Q: What does r²SCAN give for BaPdIn (C2/m)?
A: The interband ε2 (0.5 eV) is 40, the interband ε2 (0.75 eV) is 35, the interband ε2 (1 eV) is 32, the interband ε2 (1.25 eV) is 26, the interband ε2 (1.5 eV) is 20 and the interband ε2 (2 eV) is 11.